Simulation summary

Ni20Ga3B6 in Fm-3m; r2SCAN meta-GGA; unit cell volume 1125 Å³; number of atoms in the cell 116; volume per atom 9.700 Å³
HfTiGe in P4/nmm; r2SCAN+rVV10; cell volume 108.9 Å³; number of formula units Z 2; volume per atom 18.15 Å³